Simulation summary

CeRuSn in C2/m | PET-OMat-S (machine-learned potential) | atomic volume 23.0 A^3/atom
HgCd7S6Se2 in P3m1 | Stillinger-Weber (force field) | atomic volume 25.6 A^3/atom